Simulation summary

trigonal ordered InSe₀.₅S₀.₅ in P3m1, #156, 2D sheet, layer count 3
functional: optB88-vdW
cleavage energy: 0.34 J m-2

MnP-type RhSb
functional: DFT-r2SCAN
electron-phonon resistivity at 300 K: 31.5 μΩ·cm

monoclinic ordered Cs₁.₅Rb₀.₅Te₃ in Pm, #6
functional: DFT-r2SCAN
net spin moment: 0.00 μ_B/atom

tetragonal In1 N2 Zr1 in P4/nmm, #129, superlattice with a 2 + 2 repeat
functional: DFT (LDA)
electronic density of states near the Fermi level (within about 0.4 eV): 0.198 states/eV per atom

Au3TeBr in R3m
functional: r2SCAN+D4
net spin moment: 0.00 μ_B/atom

rhombohedral Li1 O3 W1 in R3c, #161
functional: DFT-PBEsol
calculated density: 7.62 g/cm3
electronic density of states at the Fermi level N(E_F): 0.26 per eV per atom

Li2La3O(BO3)3 in Cm
functional: DFT-HSE06
computed E_g^dir: 5.90 eV

monoclinic O6 Sb1 Sr2 Ta1 in P2₁/c, #14
functional: r2SCAN, averaged at 300 K
avg. m_h*: 0.45 mₑ

cubic ordered Mg₀.₇₅Cd₀.₂₅Se in P4̄3m, #215
functional: DFT-PBEsol
remark: without LO-TO splitting
highest optical phonon frequency at Γ: 298 1/cm

trigonal Cu2 Lu1 Sn2 Y1 in P3m1, #156
functional: phonons alone in PBEsol, at 300 K
electron mean free path λ (300 K): 28.5 nm

CaCd2As2 in P-3m1
functional: PET-OMAD-S (machine-learned potential)
remark: without LO-TO splitting
highest optical phonon frequency at Γ: 188 1/cm

trigonal ordered SbP₁.₅As₀.₅Al in P3m1, #156
functional: DFT-PBEsol
remark: without LO-TO splitting
highest optical phonon frequency at Γ: 431 1/cm

orthorhombic zinc hydroxyfluoride (Zn(OH)F) in Pnma, #62
functional: G0W0 with spin-orbit coupling
computed energy band gap: 6.22 eV
experimental value: Zn(OH)F (Pna21): optical gap 3.6 eV (298 K, direct transition assumed, UV-Vis Tauc plot)

monoclinic H1 Mn1 O4 P1 in C2/c, #15
functional: r2SCAN+U
net spin moment: 0.00 μ_B/atom

triclinic Eu1 Na1 O6 Ti2 in P1, #1
functional: DFT-r2SCAN
ΔE_f: -3.11 eV atom⁻¹

hexagonal As1 Ba1 Co1 in P6₃/mmc, #194
functional: DFT-PBE
calculated density: 6.19 g/cm3
formation energy with respect to competing phases: 231 meV/atom
energy of cohesion: 3.80 eV atom⁻¹
electronic density of states at the Fermi level N(E_F): 0.95 per eV per atom